Simulation summary

formula  space group  functional  result
MgZnPtO4  Imma  r2SCAN meta-GGA  hole effective mass along the c axis 1.5 m_e; a-axis hole mass mh,a 1.6 m_e; hole effective mass along [010] 2.5 m_e
Tl2Cu2Zr3S8  C2/m  r2SCAN meta-GGA  hole effective mass along [010] 0.35 m_e; hole eff. mass (6° from ab-plane normal) 0.92 m_e
LiTlPm2S4  Cmcm  r2SCAN+rVV10  a-axis hole mass mh,a 0.55 m_e; hole effective mass along [010] 1.1 m_e; hole effective mass along the c axis 2.8 m_e
Tl3HgNp3S8  P-1  r2SCAN+rVV10  hole mass along an axis tilted 7° from [11−1] 1.0 m_e; hole mass along an axis tilted 11° from [1−11] 5.2 m_e; hole mass along an axis tilted 11° from [1−1−1] 14 m_e